First-principles data

compound  symmetry  case  functional  result
Na2MnUN4  P2/m  -  HSE  theoretical min. direct gap 1.55 eV
Nb3NiS6  #182  gallium replacing nickel, 1 out of 4  BEEF-vdW  density of states within about 0.4 eV of the Fermi energy 0.451 states/eV per atom; spin polarization around the Fermi energy -2.51 %; net μ_spin per cell 4.84 μB; maximum atom-resolved spin moment 0.904 μB